Simulation summary

Ga₃Zr₄Sc₂N₃ in C2/c / r2SCAN / resistivity × MFP, worst axis 48.0 ×10⁻¹⁶ Ω m²
TiZrN₂ in R3̄m / r2SCAN / resistivity × MFP, worst axis 7.25 ×10⁻¹⁶ Ω m²
GaIn₅La₂ in Amm2 / r2SCAN / resistivity × MFP, worst axis 39.8 ×10⁻¹⁶ Ω m²
PtLa₂As in Cmcm / r2SCAN+rVV10 / resistivity × MFP, worst axis 92.4 ×10⁻¹⁶ Ω m²
Ir₄V₅Nb₃B₈ in Pm / r2SCAN / resistivity × MFP, worst axis 26.4 ×10⁻¹⁶ Ω m²
Ta6NbW5 in Immm / r2SCAN / resistivity × MFP, worst axis 8.01 ×10⁻¹⁶ Ω m²
BaPtAgSb2 in P4/nmm / r2SCAN+rVV10 / resistivity × MFP, worst axis 44.9 ×10⁻¹⁶ Ω m²
InZn₅Ba₅ in P6̄m2 / r2SCAN / resistivity × MFP, worst axis 67.1 ×10⁻¹⁶ Ω m²
Bi₂La₄Te in I4̄2d / r2SCAN+rVV10 / resistivity × MFP, worst axis 36.0 ×10⁻¹⁶ Ω m²
Ga₃Cu₄MgCa₂ in P4̄m2 / r2SCAN / resistivity × MFP, worst axis 19.4 ×10⁻¹⁶ Ω m²
Au₆TiSc in Pmm2 / r2SCAN / resistivity × MFP, worst axis 31.2 ×10⁻¹⁶ Ω m² / transport spin polarisation -19 %
Nb₄Ti₂Ge₅ in Ibam / r2SCAN / resistivity × MFP, worst axis 36.7 ×10⁻¹⁶ Ω m²
Ca2NiPtP2 in Pmc21 / r2SCAN / resistivity × MFP, worst axis 257 ×10⁻¹⁶ Ω m²
MgPd3P2 in C2/m / r2SCAN / resistivity × MFP, worst axis 46.7 ×10⁻¹⁶ Ω m²
AlGaCoFe in Pmmm / r2SCAN / resistivity × MFP, worst axis 16.0 ×10⁻¹⁶ Ω m² / transport spin polarisation 5 %
La3Al2Si2 in Immm / r2SCAN / resistivity × MFP, worst axis 159 ×10⁻¹⁶ Ω m²
PaPtBe in P63/mmc / r2SCAN / resistivity × MFP, worst axis 29.4 ×10⁻¹⁶ Ω m² / transport spin polarisation 1 %
RhFeCr in I4mm / r2SCAN / resistivity × MFP, worst axis 161 ×10⁻¹⁶ Ω m²
Au₁₄AgMg in P4/mmm / r2SCAN / resistivity × MFP, worst axis 11.0 ×10⁻¹⁶ Ω m²
SrMg2ZnGe in I4mm / r2SCAN / resistivity × MFP, worst axis 23.5 ×10⁻¹⁶ Ω m²
Sc6AgAl5 in Cmmm / r2SCAN / resistivity × MFP, worst axis 23.2 ×10⁻¹⁶ Ω m²
V4Co2Ir3 in C2/m / r2SCAN / resistivity × MFP, worst axis 25.5 ×10⁻¹⁶ Ω m²
AlPrSi₂ in P3̄m1 / r2SCAN / resistivity × MFP, worst axis 94.1 ×10⁻¹⁶ Ω m²
Ag₂Hf in I4/mmm / r2SCAN / resistivity × MFP, worst axis 28.7 ×10⁻¹⁶ Ω m² / transport spin polarisation -1 %
BaIn5 in Cmmm / r2SCAN / resistivity × MFP, worst axis 25.1 ×10⁻¹⁶ Ω m²
Sc5Al2Sb in I4/mcm / r2SCAN / resistivity × MFP, worst axis 31.2 ×10⁻¹⁶ Ω m²
Zn₆CuPd in R3̄m / r2SCAN / resistivity × MFP, worst axis 9.91 ×10⁻¹⁶ Ω m²
LaNi2SnN in Cmcm / r2SCAN / resistivity × MFP, worst axis 37.1 ×10⁻¹⁶ Ω m²
LaRuGeSi2 in I4mm / r2SCAN / resistivity × MFP, worst axis 22.1 ×10⁻¹⁶ Ω m²
PdIr₂CoLa₆ in R3 / r2SCAN / resistivity × MFP, worst axis 32.3 ×10⁻¹⁶ Ω m²
Pt₅Ca₂Si₂ in P4/mmm / r2SCAN / resistivity × MFP, worst axis 28.7 ×10⁻¹⁶ Ω m²
Nb₅HfC₆ in C2/m / r2SCAN / resistivity × MFP, worst axis 11.5 ×10⁻¹⁶ Ω m²